DFT results

- magnesium tin zinc telluride (MgSnZn$_{2}$Te$_{4}$) (#12): HSE06 formation energy -0.44 eV/atom
- MoRu$_{3}$ intermetallic (#187): r²SCAN NN Ru–Ru separation 2.64 Å, Mo–Ru nearest-neighbor distance 2.73 Å